We ran r2SCAN+rVV10 shifted to the HSE06 gap on KTl2BiBr6 (R3) and found that its direct absorption onset at α = 1 μm⁻¹ is 4.00 eV, its computed absorption onset relative to the band gap is 0.04 eV, its direct absorption onset at α = 10 μm⁻¹ is 4.28 eV, its direct contribution to the absorption coefficient at 589 nm is 0.00 per μm and its maximum theoretical PV efficiency for a 0.5-micrometer-thick absorber (direct absorption only) is 0.0 %.

We ran r2SCAN+rVV10 shifted to the HSE06 gap on Cs2SeBr4 (I4/mmm) and found that its direct absorption onset at α = 1 μm⁻¹ is 3.96 eV, its computed absorption onset relative to the band gap is 1.07 eV, its direct absorption onset at α = 10 μm⁻¹ is 4.01 eV, its direct contribution to the absorption coefficient at 589 nm is 0.00 per μm and its maximum theoretical PV efficiency for a 0.5-micrometer-thick absorber (direct absorption only) is 1.2 %.

When Mg$_2$CdZnS$_4$ (I-42m) is calculated with r2SCAN shifted to the HSE06 gap, the direct absorption onset at α = 1 μm⁻¹ is 3.49 eV, the computed absorption onset relative to the band gap is 0.03 eV, the direct absorption onset at α = 10 μm⁻¹ is 4.49 eV, the direct contribution to the absorption coefficient at 589 nm is 0.00 per μm and the maximum theoretical PV efficiency for a 0.5-micrometer-thick absorber (direct absorption only) is 1.3 %.

When K$_2$SrTh$_2$Mo$_6$O$_{24}$ (P-1) is calculated with r2SCAN shifted to the HSE06 gap, the direct absorption onset at α = 1 μm⁻¹ is 4.42 eV, the computed absorption onset relative to the band gap is 0.40 eV, the direct absorption onset at α = 10 μm⁻¹ is 4.75 eV, the direct contribution to the absorption coefficient at 589 nm is 0.00 per μm and the maximum theoretical PV efficiency for a 0.5-micrometer-thick absorber (direct absorption only) is 0.0 %.